First-principles data

crystal  space group  system  theory  remark  result
SnZrHf<sub>2</sub>N  Cmcm  -  r²SCAN  -  V/N 17.8 Å3/atom
URb<sub>4</sub>S<sub>5</sub>  I4/m  -  r2SCAN+rVV10  -  conduction-band effective mass along c 38 mₑ
KBa3La4V8O24  P4/mmm  double counting: following, bands: r2scan, kelvin: 600  r2SCAN+DMFT at 600 K  -  magnetic-ion share of the DMFT DOS at the gap edge where that share is smaller (0 if gapless or if a wide band sets the gap) 0.00 %
WNb<sub>3</sub>O<sub>8</sub>  Pm-3m  +2.4% uniaxial strain along [111]  PBEsol  -  lowest zone-center optical phonon frequency (negative if imaginary) -209.5 cm^-1
TiW<sub>2</sub>Si<sub>2</sub>C<sub>5</sub>  R3m  -  optB86b-vdW  doubtful: it includes the strain energy of another functional's geometry  heat of formation 0.19 eV/atom
Pd<sub>2</sub>Ni<sub>2</sub>Co<sub>3</sub>  C2/m  -  r²SCAN  -  computed electronic band gap 0.00 eV
Y3Pt7Ag2  R-3m  -  r²SCAN  -  interband ε<sub>2</sub> at 3 eV 11; interband ε<sub>2</sub> at 5 eV 5.9
Ca6Ir5Al7  P63/mcm  -  r²SCAN  -  density of electronic states at ε<sub>F</sub> 0.73 per eV per atom
CuCdCa<sub>4</sub>O<sub>6</sub>  C2/m  -  PBEsol  -  transverse wave speed c<sub>T</sub> in a polycrystalline solid 3.287 km s⁻¹; elastic-constant Debye temperature T<sub>D</sub> 464.1 K
vacancy-ordered double perovskite PtRb<sub>2</sub>Br<sub>6</sub>  Fm-3m  -  r2SCAN+rVV10  -  NN Pt–Br separation 2.48 Å; NN Rb–Br separation 3.66 Å
a-Se<sub>0.44</sub>Ge<sub>0.25</sub>Sb<sub>0.17</sub>As<sub>0.14</sub>  -  -  r2SCAN+rVV10  a learned potential made the glass  isochoric specific heat capacity from harmonic phonons at 500 K 0.291 kJ/(kg K); isochoric specific heat capacity from harmonic phonons at 600 K 0.293 kJ/(kg K)
In<sub>2</sub>Au<sub>3</sub>  P-3m1  -  r²SCAN  -  σ<sub>abs</sub>/V for a small spherical nanoparticle in water at λ = 400–700 nm 13 μm²/μm³; σ<sub>abs</sub>/V for a small spherical nanoparticle in water at λ = 700–1350 nm 3.0 μm²/μm³
Pb<sub>2</sub>MgI<sub>6</sub>  C2/m  atomically thin sheet, 3 layers  r2SCAN+D3(BJ)  -  cleavage energy E<sub>cl</sub> 0.18 J m⁻²
PaCuKSe<sub>3</sub>  Cmcm  -  r2SCAN+rVV10  -  main component V<sub>zz</sub> of the EFG tensor at K 0.32 ×10²¹ V/m²; EFG asymmetry parameter η at the K site 0.80; magnitude of e²qQ/h at the K site 0.467 MHz; position of the highest-frequency peak in the potassium NQR spectrum 0.257 MHz; main component V<sub>zz</sub> of the EFG tensor at Cu 0.29 ×10²¹ V/m²; EFG asymmetry parameter η at the Cu site 0.96
zinc-blende ZnS  -  Cl replacing S adjacent to Ag replacing Zn  HSE06  -  spin magnetic moment in the +1 charge state 1 μB; spin magnetic moment in the 0 charge state 0 μB
SnCoLu  Pnma  -  r²SCAN  -  bulk modulus B<sub>0</sub> 81 GPa